DFT results

With r2SCAN, we obtain for K₂PbSn₂Se₄ [#12] a volume of the conventional unit cell (18 atoms) of 562.3 Å³.

With LDA, we obtain for BaCa₂Bi₂ [#164] a volume of the unit cell (Z = 1) of 190.4 Å³.

With GFN1-xTB (tight binding), we obtain for Ir7Pt [Fmm2] a volume of the unit cell of 506.5 Å³ and a number of atoms in the cell of 32.

With r2SCAN, we obtain for Ba₂Cu₂HfS₅ [#12] a cell volume of 444.5 Å³, a number of formula units Z of 2 and a volume per atom of 22.22 Å³.

With PBEsol, we obtain for rock-salt tin telluride a conventional cell volume (Z = 4) of 248.9 Å³ and a volume per atom of 31.11 Å³.

With SG4, we obtain for WPtCd [#129] a cell volume (6 atoms) of 99.54 Å³ and a volume per atom of 16.59 Å³.

Calculations on V₂CN [#194] with r2SCAN yield a volume of the conventional unit cell of 69.68 Å³, a number of formula units Z of 2 and a volume per atom of 8.710 Å³.

Calculations on CaLaAgGa [#216] with r2SCAN yield a volume of the conventional unit cell (Z = 4) of 417.6 Å³.

With r2SCAN, we obtain for ScZrTiB₆ [#187] a conventional cell volume of 86.58 Å³ and a number of formula units Z of 1.

With r²SCAN+rVV10, we obtain for Sn₆O [#163] a volume of the conventional unit cell of 324.4 Å³ and a number of formula units Z of 2.

Calculations on InBAl₄N₆ [#156] with PET-MAD-S 1.6 (machine-learned potential) yield a unit-cell volume (12 atoms) of 126.2 Å³.

With HISS, we obtain for Mg2CdZn2O5 [I-4m2] a unit cell volume of 249.3 Å³ and a number of formula units Z of 2.